According to SevenNet-0 (machine-learned potential), MgSiO3 (C2/m) has a conventional cell volume (20 atoms) of 207.4 Å³ and a volume per atom of 10.37 Å³.
At the GGA-PBEsol level, Cs2LiCoI6 (P-3m1) shows a conventional cell volume (10 atoms) of 366.4 Å³.
According to r²SCAN+rVV10, Sn2TiSe3Te3 (Cm) has a conventional cell volume (Z = 2) of 510.3 Å³ and a volume per atom of 28.35 Å³.
According to MACE-MPA-0 (machine-learned potential), FePdNi4 (C2/m) has a conventional cell volume (Z = 2) of 143.1 Å³.
At the r²SCAN+SOC level, MgCd2PClI2 (Pm) shows a conventional cell volume (7 atoms) of 235.2 Å³ and a volume per atom of 33.59 Å³.
According to GGA-PBEsol, MgZnW2O6 (R3) has a conventional cell volume (hexagonal axes) of 316.3 Å³ and a number of formula units Z of 3.
At the r2SCAN meta-GGA level, HfTiNbN3 (Imm2) shows a conventional cell volume (Z = 2) of 128.2 Å³.
According to r2SCAN meta-GGA, Zr4RhPt (Cmmm) has a conventional cell volume of 235.3 Å³, a number of formula units Z of 2 and a volume per atom of 19.61 Å³.